[DFT-r2SCAN] Co5Ni (space group Cm): mean Bader basin volume (Co) = 10.6 Å³, mean Bader basin volume (Ni) = 10.8 Å³
[MACE-MPA-0 (machine-learned potential)] PbSc2SnO6 (space group R3) (remark: without LO-TO splitting): highest zone-center phonon = 615 cm⁻¹